At the r²SCAN level, orthorhombic Ga₂InBa₈ (#44) shows a net magnetic moment of 0.1 μB/atom. According to MVS, hexagonal Co₆BGe₂ (#189) has a net magnetic moment of 0.8 μB/atom. According to r²SCAN, orthorhombic AlIn₂Ca₈ (#71) has a net magnetic moment of 0.0 μB/atom. At the r²SCAN level, Y5Bi2O6F9 (Pc) shows a net magnetic moment of 0.0 μB/atom. According to DFT-LDA, rhombohedral Fe₂O₃ (ferric oxide) (#167) has a net magnetic moment of 0.4 μB/atom. When it is measured, the saturation moment per atom is 0.002 μB (α (hematite), in a saturating field, along perpendicular to [111], weak ferromagnetic moment of canted antiferromagnet). According to r2SCAN+rVV10, hexagonal MnRb₆Te₄ (#186) has a net magnetic moment of 0.0 μB/atom. At the r²SCAN level, orthorhombic ZnCoSc (#74) shows a net magnetic moment of 0.4 μB/atom. At the r²SCAN level, tetragonal Sc₂CaH₇ (#139) shows a net magnetic moment of 0.0 μB/atom. At the r2SCAN+rVV10 level, Y6WBi2 (P-62m) shows a net magnetic moment of 0.1 μB/atom. According to r²SCAN, cubic Be₃As₂ (beryllium arsenide) (#206) has a net magnetic moment of 0.0 μB/atom. According to r²SCAN, AuO (P21/c) has a net magnetic moment of 0.0 μB/atom. According to r²SCAN, rhombohedral Fe₃Ta (#166) has a net magnetic moment of 1.4 μB/atom. At the DFT-LDA level, eta-manganese(II) nitride shows a net magnetic moment of 0.0 μB/atom.